Simulation summary

Crystal  Space group  System  Method  Result
TlYBr4  C2/m  -  HSE06  computed Eg 3.55 eV
Hf2Sn3S2Se8  P3m1, #156  biaxial ε∥ = +3%, (0001) plane  PET-MAD-S 1.6+D3(BJ) (machine-learned potential)  volume per atom 26.1 Å³/atom